Calculated properties

At the rev-vdW-DF2 level, SbTeSe4 (P2/m) shows a volume of the conventional unit cell (6 atoms) of 161.3 Å³ and a volume per atom of 26.89 Å³.
At the HSE06 level, Ag1 Si2 Ti1 (#129) shows a volume of the conventional unit cell (Z = 2) of 121.4 Å³.
According to r2SCAN, Ga2 Hf1 Se4 (#160) has a unit cell volume (hexagonal axes) of 546.4 Å³ and a number of atoms in the cell of 21.
According to RPBE, Al3N2P (P3m1) has a unit cell volume (6 atoms) of 82.13 Å³ and a volume per atom of 13.69 Å³.
At the GAM level, Li1 Sc1 Te2 (#164) shows a unit cell volume (4 atoms) of 110.7 Å³.
According to PBEsol, Co1 Mo1 Ni1 Si6 (#107) has a unit cell volume of 245.1 Å³ and a number of formula units Z of 2.
According to r2SCAN, Cd1 P2 Si1 (#122) has a cell volume V of 339.8 Å³ and a number of atoms in the cell of 16.
According to r2SCAN, NaCl-type KI has a volume of the unit cell of 356.8 Å³ and a number of atoms in the cell of 8.
At the PET-OMat-S (machine-learned potential) level, B1 CaO shows a cell volume of 113.4 Å³, a number of atoms in the cell of 8 and a volume per atom of 14.17 Å³.
According to PBEsol, AgIn5 (P4/mmm) has a cell volume of 142.1 Å³ and a number of atoms in the cell of 6.
At the r2SCAN level, Al1 Ba2 P1 Sn1 (#11) shows a volume of the conventional unit cell of 354.1 Å³ and a number of atoms in the cell of 10.
At the N12 level, O7 Sc2 Ti2 (#227) shows a volume of the conventional unit cell (Z = 8) of 920.2 Å³.
At the LAK level, N1 Ti4 (#221) shows a conventional cell volume (Z = 1) of 74.64 Å³.
At the r²SCAN+rVV10 level, BiZnO2F (P4mm) shows a unit cell volume of 70.65 Å³ and a number of atoms in the cell of 5.
According to r²SCAN+D3(BJ), VPd2Zn (P4/mmm) has a unit cell volume of 54.61 Å³, a number of formula units Z of 1 and a volume per atom of 13.65 Å³.
According to PBEsol, Zr3W2 (I4/mmm) has a unit cell volume of 190.6 Å³ and a number of formula units Z of 2.
At the vdW-DF3-opt1 level, Al2 Br1 I1 Te2 (#1) shows a unit-cell volume of 208.3 Å³ and a number of formula units Z of 1.
At the PBEsol level, In1 Li1 O1 (#123) shows a cell volume of 40.21 Å³ and a number of atoms in the cell of 3.
At the PBEsol level, PtZrF6 (R-3) (remark: doubtful) shows a conventional cell volume (hexagonal axes, 24 atoms) of 408.2 Å³.
According to rigid-ion Morse (force field), SnGeO4 (F-43m) has a volume of the unit cell of 592.2 Å³ and a number of formula units Z of 4.
At the PBEsol level, Hf1 Rb4 Te4 (#121) shows a unit-cell volume of 1032 Å³ and a number of atoms in the cell of 18.
At the PBE level, F6 Li1 Na2 Tl1 (#225) shows a volume of the conventional unit cell of 579.3 Å³ and a number of atoms in the cell of 40.
According to PBEsol, C4 Ti3 V1 (#221) has a unit cell volume (Z = 1) of 76.66 Å³.
At the WC level, Ru2NiAl3 (P4/mmm) shows a unit cell volume of 77.17 Å³ and a number of atoms in the cell of 6.